DFT results

Within r2SCAN meta-GGA, GeSi₅ in Fmm2, no. 42 is found to have a unit cell volume of 1039 Å³ and a number of atoms in the cell of 48.

2H-gallium arsenide was studied in r2SCAN meta-GGA, where its cell volume (Z = 2) equals 90.98 Å³.

Hf₃SnO₈ in Pm3̄m, no. 221 was studied in r2SCAN+rVV10, where its unit cell volume equals 127.9 Å³ and its number of atoms in the cell equals 12.

K₂TaNbO₆ in Amm2, no. 38 was studied in MACE-MPA-0 (machine-learned potential), where its unit cell volume (20 atoms) equals 267.7 Å³ and its volume per atom equals 13.38 Å³.

Within r2SCAN+U, miguelromeroite (Mn₅(HAsO₄)₂(AsO₄)₂·4H₂O) is found to have a unit cell volume of 1641 Å³, a number of atoms in the cell of 156 and a volume per atom of 10.52 Å³.

wurtzite cadmium telluride was studied in PET-MAD-S 1.6 (machine-learned potential), where its volume of the conventional unit cell equals 140.9 Å³ and its number of formula units Z equals 2.

Within r2SCAN+rVV10, Lu₂ScBiO₆ in R3, no. 146 is found to have a unit-cell volume (hexagonal axes, Z = 3) of 409.0 Å³.

scandium(III) telluride (Sc₂Te₃) in C2/m, no. 12 was studied in optB86b-vdW, where its unit cell volume (20 atoms) equals 588.8 Å³ and its volume per atom equals 29.44 Å³.

Within PET-OMAD-S (machine-learned potential), Cd₄S₂TeSe in Pm, no. 6 is found to have a cell volume V of 221.5 Å³ and a number of atoms in the cell of 8.

ZrNbSe₄ in P2/m, no. 10 was studied in rVV10, where its unit cell volume equals 145.0 Å³ and its number of atoms in the cell equals 6.

Within r2SCAN+rVV10, Rb₂LiAsI₆ in I4, no. 79 is found to have a volume of the conventional unit cell (Z = 2) of 760.6 Å³.

Within r2SCAN meta-GGA, RbBiTe₂ in R3̄m, no. 166 is found to have a unit-cell volume (hexagonal axes, 12 atoms) of 470.8 Å³.